First-principles data

| Compound | Space group | Theory | Remark | Result |
|---|---|---|---|---|
| ZnGeTe₂ | R3m | rev-vdW-DF2 | - | hole mass (harmonic mean over directions) 0.601 m_e; shear modulus (Hill average) 18.75 GPa; Young's modulus (Hill average) 48.45 GPa; elastic constant C11 67.33 GPa; elastic constant C12 28.44 GPa |
| ScW₂Mo₃ | P4/mmm | r2SCAN meta-GGA | - | nearest neighbours (W–Mo) 2.69 Å; nearest neighbours (Sc–Mo) 2.90 Å |
| PbZnSSe | P6₃mc | MACE-MPA-0 (machine-learned potential) | without LO-TO splitting | highest zone-center phonon 275 cm⁻¹ |
| Ti₆AuC₄ | Cmcm | r2SCAN meta-GGA | - | absorption of a small sphere in water (400 to 700 nm) 13 μm²/μm³; absorption of a small sphere in water (700 to 1350 nm) 6.5 μm²/μm³ |
| RbSrHgCl₅ | C2/c | r2SCAN+rVV10 | - | mean Bader basin volume (Rb) 29.3 Å³; mean Bader basin volume (Sr) 18.9 Å³; mean Bader basin volume (Hg) 25.4 Å³; mean Bader basin volume (Cl) 36.6 Å³ |
| hexagonal antiperovskite Ba₃SbN | - | r2SCAN+rVV10 | - | distance to the next valence band 0.15 eV |
| Fr4BiSbCl12 | P4/mmm | r2SCAN+rVV10 | - | field gradient Vzz (Sb) -1.95 ×10²¹ V/m²; field gradient's asymmetry (Sb) 0.00; quadrupole coupling size (Sb) 25.7 MHz; highest NQR line (Sb) 7.70 MHz |
| MnW₃(PO₄)₆ | R3 | r2SCAN+U | - | energy above hull 16 meV/atom; density 4.15 g/cm³ |
| Eu3MnAlS7 | P63 | r2SCAN meta-GGA | - | formation energy -1.74 eV per atom |
| CaLaMnSnO₆ | P1 | r2SCAN+U shifted to the HSE06 gap | - | refractive index at 589 nm (at 46° from a) 2.10; refractive index at 589 nm (at 41° from c) 2.17; refractive index at 589 nm (at 37° from b) 2.18 |
| Tl₂TmYSe₄ | P2/m | r2SCAN+rVV10 | 4f levels left out | energy above hull 1 meV/atom; density 7.25 g/cm³; formation energy with spin-orbit coupling -1.569 eV/atom |
| Pd₈Bi₄Se | Pmm2 | r2SCAN meta-GGA | - | plasma frequency 3.15 eV; rms Fermi velocity 3.33 ×10⁵ m/s; resistivity times mean free path 18.6 ×10⁻¹⁶ Ω m²; lowest plasma frequency 1.78 eV; highest plasma frequency 3.66 eV; resistivity times mean free path along best axis 13.3 ×10⁻¹⁶ Ω m² |